DFT results

AgSnGeS<sub>4</sub> in Imma | r²SCAN | mean energy of the filled germanium 4s states measured from the Fermi level: -7.82 eV | Ge 4p orbital occupancy per atom: 2.0 | S 3p orbital occupancy per atom: 4.6 | mean energy of the filled sulfur 3p states measured from the Fermi level: -3.79 eV
LiLaBi<sub>2</sub> in P4/nmm | r2SCAN+rVV10 | mean energy of the filled bismuth 6p states measured from the Fermi level: -1.81 eV
TiVSi<sub>2</sub>As<sub>2</sub> in P4mm | r²SCAN | mean energy of the filled arsenic 4s states measured from the Fermi level: -11.02 eV | As 4p orbital occupancy per atom: 3.5 | mean energy of the filled arsenic 4p states measured from the Fermi level: -3.39 eV
Y<sub>4</sub>CTe<sub>2</sub>Se in P2/m | r²SCAN | mean energy of the filled tellurium 5p states measured from the Fermi level: -3.65 eV | Se 4p orbital occupancy per atom: 4.6 | mean energy of the filled selenium 4p states measured from the Fermi level: -4.96 eV
LaAtBr in Cmcm | r2SCAN+rVV10 | mean energy of the filled bromine 4p states measured from the Fermi level: -5.16 eV
La8CSe4S3 in R-3m | r2SCAN+rVV10 | mean energy of the filled selenium 4p states measured from the Fermi level: -4.09 eV | S 3p orbital occupancy per atom: 4.5 | mean energy of the filled sulfur 3p states measured from the Fermi level: -4.67 eV
KGaSnTe3 in Cmcm | r2SCAN+rVV10 | mean energy of the filled tin 5s states measured from the Fermi level: -5.99 eV | Sn 5p orbital occupancy per atom: 1.9 | Te 5s orbital occupancy per atom: 1.7 | mean energy of the filled tellurium 5s states measured from the Fermi level: -11.33 eV | Te 5p orbital occupancy per atom: 4.5 | mean energy of the filled tellurium 5p states measured from the Fermi level: -2.78 eV
In5I5Br in C2/m | r2SCAN+rVV10 | mean energy of the filled bromine 4p states measured from the Fermi level: -3.52 eV
Zr<sub>2</sub>InSb<sub>3</sub> in P-4m2 | r²SCAN | mean energy of the filled antimony 5s states measured from the Fermi level: -9.37 eV | Sb 5p orbital occupancy per atom: 3.5 | mean energy of the filled antimony 5p states measured from the Fermi level: -2.77 eV
Sr<sub>2</sub>GaSnAs in P2<sub>1</sub>/m | r2SCAN+rVV10 | mean energy of the filled tin 5p states measured from the Fermi level: -1.75 eV | As 4s orbital occupancy per atom: 1.7 | mean energy of the filled arsenic 4s states measured from the Fermi level: -10.51 eV | As 4p orbital occupancy per atom: 4.5 | mean energy of the filled arsenic 4p states measured from the Fermi level: -2.15 eV
La3Te2S2 in C2/m | r2SCAN+rVV10 | mean energy of the filled tellurium 5p states measured from the Fermi level: -3.44 eV | S 3p orbital occupancy per atom: 4.6 | mean energy of the filled sulfur 3p states measured from the Fermi level: -4.09 eV